DFT results

| Compound | Space group | Case | Theory | Remark | Result |
|---|---|---|---|---|---|
| Mo2NiPt | P2/m | 2/2 superlattice | GGA-PBEsol | - | incompressibility 283 GPa |
| Ge4TeSe3 | R3m | - | GGA-PBEsol | - | formation energy from the elements -0.18 eV per atom |
| P42/mbc PdSe(001) on I-42m Cu2ZnGeSe4(001) | - | - | r2SCAN+rVV10 | - | minimum interfacial distance 2.45 angstrom |
| PdAg6Au5 | C2/m | - | r2SCAN meta-GGA | - | distance between nearest silver atoms 2.86 angstrom; nearest-neighbour bond length d(Ag–Au) 2.87 angstrom; distance between nearest gold atoms 2.87 angstrom; nearest-neighbour bond length d(Pd–Au) 2.87 angstrom |
| AgCd2InS4 | I-42m | H interstitial | r2SCAN+rVV10 with HSE06 band edges | further charges may be stable | (+/−) level relative to the valence band maximum 1.70 eV; (+/−) level's depth below the conduction band minimum 0.06 eV |
| Ag5BiSe4 | Immm | - | r2SCAN+SOC | The undoped crystal's own electrons and holes change the coefficient by 10 μV/K or more up to 10¹⁹ per cm³ at 300 K, up to 10²⁰ at 600 K and up to 10²⁰ at 900 K, and the second set's often at heavier doping and lower temperature too. Those values, of which some even have their sign reversed, hang on the gap, and on giving electrons and holes the same relaxation time. r2SCAN usually makes a gap too narrow. HSE06 gives these bands a gap of 0.43 eV | number density of carriers of each sign without doping at 300 K 6e+18 cm^-3; number density of carriers of each sign without doping at 600 K 3.3e+19 cm^-3; number density of carriers of each sign without doping at 900 K 8.2e+19 cm^-3 |
| Mg2In3Sn3 (001) surface | Pmmm | InSn-terminated, with MgIn beneath | r2SCAN meta-GGA | - | work function φ 4.22 eV |
| Ti5AlSb2 (101) surface | I4/mcm | 6.9 Å thin film | r2SCAN meta-GGA | - | work function φ 3.79 eV |
| Au6ZnGa2 | C2/m | - | r2SCAN meta-GGA | - | bare plasma frequency ω_pl 5.89 eV; √⟨v_F²⟩ 9.92 ×10⁵ m/s; product of resistivity and mean free path 14.7 ×10⁻¹⁶ Ω m²; lowest Drude plasma frequency 5.13 eV; maximum Drude plasma frequency 6.68 eV; best-axis ρλ 11.6 ×10⁻¹⁶ Ω m² |
| Mg6Ge2Si | Immm | - | HSE06 hybrid DFT | - | calculated VBM–CBM gap 0.52 eV |
| Ca2PtSi2 | C2/m | - | r2SCAN meta-GGA | - | colour parameter L* 74; a* (CIELAB colour) 0.00; b* value 11; C* value in CIELAB color space 11 |
| Y7In | Fm-3m | - | r2SCAN meta-GGA | - | 4d-projected electron count per Y site in the occupied bands 2.0; normalized first moment of the occupied Y 4d projected density of states about E_F -0.91 eV; 5s-projected electron count per In site in the occupied bands 1.2; normalized first moment of the occupied In 5s projected density of states about E_F -5.46 eV; 5p-projected electron count per In site in the occupied bands 2.6; normalized first moment of the occupied In 5p projected density of states about E_F -1.59 eV |
| Li2TcGaH6 | Cm | - | r2SCAN meta-GGA | - | m*_DOS (electrons) 5.3 m0; N_C (300 K) 3.1e+20 cm^-3; gap to the next-higher conduction band 0.21 eV; m_h 1.2 m0; hole DOS effective mass 2.6 m0; effective valence band density of states (300 K) 1e+20 cm^-3 |
| ScZrS2 | P63/mmc | - | r2SCAN+rVV10 | - | modulus of rigidity (G) 89 GPa; Young's modulus E 217 GPa |
| Mg2AgAlSe4 | I-42m | - | HSE06 hybrid DFT | without LO-TO splitting | highest phonon wavenumber at q = 0 (without LO–TO splitting) 359 cm-1 |
| K2TlCrI6 | R-3 | - | r2SCAN+U+rVV10 | - | electric field gradient (EFG) V_zz at potassium nuclei 0.87 ×10²¹ V/m²; η_Q(K) 0.02; size of the K NMR quadrupolar coupling C_Q 1.27 MHz; maximum potassium nuclear quadrupole resonance (NQR) frequency 0.634 MHz; electric field gradient (EFG) V_zz at thallium nuclei 4.64 ×10²¹ V/m²; η_Q(Tl) 0.05 |